Simulation summary

r2SCAN run on triclinic KMg₃AlSi₃O₁₀(OH)₂ [P1] finished: energy above hull = 0.0 meV/atom, cohesive energy = 5.64 eV/atom, density = 2.77 g/cm³ [observed: KMg3AlSi3O10(OH)2 (phlogopite, C2/m): density 2.82 g/cm³ (natural mineral, Aldan)]
r²SCAN+D3(BJ) run on monoclinic ZrSeS₄ [P2/m] finished: hole mass (harmonic mean over directions) = 0.223 m_e, shear modulus (Hill average) = 24.22 GPa, Young's modulus (Hill average) = 59.58 GPa, Poisson's ratio (Hill average) = 0.230
r2SCAN run on HfMnIrAl [I-4m2] finished: Neel temperature = 487 K, mean field temperature = 663 K, Curie Weiss temperature = -790 K, magnon bandwidth = 113 meV, fastest magnon speed = 48 km/s
PBEsol run on Ca5Ga [P4/mmm], (110) surface, 10.6 Å film finished: mean distance to the nearest neighbour = 3.408 Å, distance between the film's outermost nuclei = 8.171 Å, shortest distance between two atoms = 3.054 Å
HSE06 run on monoclinic RbCe₂Cl₆ [C2/c] finished: sizes of the largest moments within atomic spheres (Ce) = 1.25 μB
r²SCAN+rVV10 run on tetragonal Ba₂RhCuN [P4/mmm] finished: shear modulus = 29.8 GPa, Young's modulus = 77.3 GPa, Poisson ratio = 0.30, density = 6.25 g/cm³, hydrostatic bulk modulus = 58.7 GPa, universal anisotropy index = 2.9
r²SCAN+rVV10 run on C7H7CuNO6 [C2/c] finished: mean spins with what they induce (Cu) = 1 μB
PBEsol run on trigonal Hg₃Mg₅S₇Se [P3m1] finished: lowest optical phonon at the zone centre (negative if imaginary) = 16.98 cm⁻¹
DD-RSH-CAM run on rhombohedral YAl₂InO₆ [R3̄] finished: theoretical smallest direct gap = 7.480 eV
r²SCAN+U run on Ba4CoTaO8 [Cmmm] finished: elastic constant (C44) = 40.1 GPa, elastic constant (C55) = 52.2 GPa, elastic constant (C66) = 39.8 GPa
r2SCAN run on orthorhombic CaTi₅O₁₁ [Pnma] finished: highest mode slope = 5.5 cm-1/GPa, highest mode Gruneisen parameter = 1.07, least Gruneisen parameter of modes from 50 cm-1 = -2.5, bulk modulus = 178 GPa
r2SCAN run on Tl2Ag2ZrS4 [C2/m] finished: energy above hull = 38 meV/atom, cohesive energy = 3.84 eV/atom, density = 6.72 g/cm³, formation energy with spin-orbit coupling = -0.757 eV/atom
PBEsol run on monoclinic In₂AlGaS₄ [C2] finished: longitudinal speed of sound in a polycrystal = 3.054 km/s, transverse speed of sound in a polycrystal = 1.620 km/s, elastic Debye temperature = 189.0 K
r2SCAN run on Ba3Al on amorphous HfO2 (remark: a learned potential made the glass) finished: work function of the parted electrode = 2.32 eV
PBEsol run on NiAs-type AlP [P6₃/mmc], Mo on the Al site, substituted fraction x = 1/24 finished: density of states within about 0.4 eV of the Fermi level = 0.224 states/eV per atom, spin polarisation near the Fermi level = 8.49 %, net spin moment of the cell = 2.295 μB, largest spin moment on one atom = 1.212 μB
r2SCAN run on K2TcF6 [P-3m1] finished: field gradient Vzz (K) = -0.47 ×10²¹ V/m², field gradient's asymmetry (K) = 0.00, quadrupole coupling size (K) = 0.691 MHz, highest NQR line (K) = 0.345 MHz, field gradient Vzz (Tc) = 2.28 ×10²¹ V/m², field gradient's asymmetry (Tc) = 0.00